{"compound": "Zn2Au2MgBa", "space_group": "#12", "method": "HSE06", "mean density of states in a window of roughly ±0.4 eV centred on EF [states/eV per atom]": 0.388}
{"compound": "WSrO4", "space_group": "#230", "method": "r2SCAN+U", "shear modulus [GPa]": 20, "tensile modulus [GPa]": 53}
{"compound": "ThCr2Si2-type Pd2BaAs2", "system": "under 4.5 GPa pressure", "method": "HSE06", "V/N [Å^3/atom]": 19.9}
{"compound": "body-centered cubic V", "method": "r²SCAN", "rms Fermi velocity √⟨v_F²⟩ [×10⁶ m/s]": 0.46, "Allen–Dynes logarithmically averaged phonon energy [meV]": 15, "Allen–Dynes root-mean-square phonon frequency ω2 [meV]": 20, "product λ⟨ω²⟩ of electron-phonon coupling strength and mean-square phonon energy [meV²]": 700, "median phonon energy weighted by α²F(ω)/ω [meV]": 20, "ħω_max [meV]": 34}